Calculated properties

crystal & space group & method & remark & ΔHf [eV per atom] & lab value \\
\hline
V5IrSi2 & P-4m2 & RPA@r2SCAN & - & -0.56 & - \\
IrMnO₄ & I4₁md & r2SCAN+U & - & -1.43 & - \\
CrTi₄C₅ & R-3m & r2SCAN & - & -0.76 & - \\
TiW2Os & F-43m & r2SCAN & - & -0.26 & - \\
CdHgSSe & Cm & SevenNet-l3i5 (machine-learned potential) & - & -0.40 & - \\
Sn₂Cs₂O₃ & Pnma & r2SCAN+rVV10 & - & -1.63 & - \\
N₄H₁₆HgBr₆ & P4/mnc & r2SCAN+rVV10 & - & -0.59 & - \\
Hf2TaS4Se2 & P-3m1 & r2SCAN+rVV10 & doubtful: it includes the strain energy of another functional's geometry & -1.55 & - \\
vacancy-ordered double perovskite ZrCs₂Cl₆ & - & r2SCAN+rVV10 & - & -2.40 & formation enthalpy = -1992 kJ/mol, or -2.294 eV/atom (298 K) \\
Hf₄BaO₉ & Pmmn & r2SCAN & doubtful: two programs disagree under PBEsol & -3.78 & - \\
HfGaN₂ & R-3m & r2SCAN & - & -0.91 & - \\
MgBaSe₂ & Cmcm & r2SCAN+rVV10 & - & -1.91 & - \\
AuCs₃I₂ & Immm & r2SCAN+rVV10 & - & -1.24 & - \\
Cu4AuZn & P21/m & r2SCAN & - & -0.07 & - \\
Bi₁₅NdSbOSe₁₀ & Pm & r2SCAN+rVV10 & - & -0.48 & - \\
KLiSe & P4/nmm & PBEsol & - & -1.22 & - \\
RuBeSi & I4mm & r2SCAN & - & -0.59 & - \\
Ga₄Ni₅Y₂ & Fmmm & r2SCAN & - & -0.52 & - \\
In₂La₅ & Ibam & r2SCAN & - & -0.40 & - \\
Ga₂InSc₃N₆ & P3m1 & r2SCAN+SOC & - & -1.10 & - \\
RaCmCl₅ & C2/c & r2SCAN+rVV10 & - & -2.80 & - \\
W₃Ru₂C₂N₃ & P-6m2 & MACE-MPA-0 (machine-learned potential) & - & 0.06 & - \\
InHg₂CuS₄ & Pmn2₁ & r2SCAN & - & -0.42 & - \\
ZnNi8Co3(PO4)8 & P1 & r2SCAN+U & - & -2.02 & - \\